{"compound": "Y₄Hf₅N₁₀", "space_group": "P2/m", "method": "r²SCAN", "cell volume (Z = 1) [Å³]": 258.2}
{"compound": "HfNb2TiO8", "space_group": "Cmm2", "method": "PBEsol", "conventional cell volume [Å³]": 278.5, "number of formula units Z": 2}
{"compound": "B-Ta₂O₅", "space_group": "C2/c", "method": "r²SCAN", "conventional cell volume [Å³]": 335.2, "number of atoms in the cell": 28}
{"compound": "Ge3SnTe4", "space_group": "P4/mmm", "method": "r²SCAN", "volume of the conventional unit cell [Å³]": 224.7, "number of formula units Z": 1}
{"compound": "Cu4FeS5", "space_group": "I-4", "method": "PBE", "unit-cell volume (20 atoms) [Å³]": 353.4}
{"compound": "TbCo₃B₂", "space_group": "P6/mmm", "method": "r²SCAN+rVV10", "unit cell volume (Z = 1) [Å³]": 64.02}
{"compound": "KPN₂", "space_group": "Fd-3m", "method": "MACE-MPA-0 (machine-learned potential)", "unit-cell volume (32 atoms) [Å³]": 423.7, "volume per atom [Å³]": 13.24}
{"compound": "MgCa₂TeO₆", "space_group": "Fm-3m", "method": "PBE", "cell volume [Å³]": 488.9, "number of atoms in the cell": 40}
{"compound": "La5Al2Se2", "space_group": "Cmce", "method": "r²SCAN+rVV10", "conventional cell volume (Z = 4) [Å³]": 1042}
{"compound": "InGaAlAs₃", "space_group": "Imm2", "method": "r²SCAN+D3(BJ)", "unit cell volume (12 atoms) [Å³]": 291.0, "volume per atom [Å³]": 24.25}
{"compound": "γ''-FeN", "method": "PBE", "unit-cell volume (Z = 4) [Å³]": 75.81}
{"compound": "TiAg", "space_group": "Pm-3m", "method": "HSE06", "unit cell volume [Å³]": 35.39, "number of atoms in the cell": 2}
{"compound": "FeN₂", "space_group": "Pnnm", "method": "LDA", "volume of the conventional unit cell [Å³]": 43.01, "number of formula units Z": 2}
{"compound": "NaCl-type CaSe", "method": "HSE06", "conventional cell volume (Z = 4) [Å³]": 210.2, "volume per atom [Å³]": 26.28}
{"compound": "Tl₂Cd₅Te₃F₆", "space_group": "I-4m2", "method": "r²SCAN+rVV10", "conventional cell volume (Z = 2) [Å³]": 746.6, "volume per atom [Å³]": 23.33}
{"compound": "Hf₃V₂N₅", "space_group": "Immm", "method": "SevenNet-l3i5 (machine-learned potential)", "volume of the conventional unit cell (20 atoms) [Å³]": 214.7}
{"compound": "ScGa₂Al₂N₅", "space_group": "R3m", "method": "PBEsol", "volume of the conventional unit cell (hexagonal axes) [Å³]": 346.9, "number of formula units Z": 3}
{"compound": "Pd₂CuAuZn", "space_group": "Cmcm", "method": "HSE06", "unit cell volume (Z = 4) [Å³]": 293.7}
{"compound": "ordered Pt₅Si₀.₅Ge₀.₅", "space_group": "P-1", "method": "MACE-MPA-0 (machine-learned potential)", "unit cell volume [Å³]": 186.5, "number of atoms in the cell": 12, "volume per atom [Å³]": 15.55}
{"compound": "Ga₃Al₂As₅", "space_group": "I-4m2", "method": "PET-OMAD-S (machine-learned potential)", "volume of the unit cell [Å³]": 456.0, "number of formula units Z": 2, "volume per atom [Å³]": 22.80}
{"compound": "RuO2", "space_group": "Pa-3", "method": "rev-vdW-DF2", "unit cell volume (Z = 4) [Å³]": 114.2}
{"compound": "TaWTiC3", "space_group": "R3", "method": "HSE12s", "unit cell volume (hexagonal axes, Z = 3) [Å³]": 192.9}
{"compound": "Y₄Zr₃O₁₂", "space_group": "P-1", "method": "r²SCAN", "cell volume V (Z = 1) [Å³]": 251.9}
{"compound": "Sn₂PbC", "space_group": "I-42d", "method": "LDA", "unit cell volume (Z = 4) [Å³]": 369.8}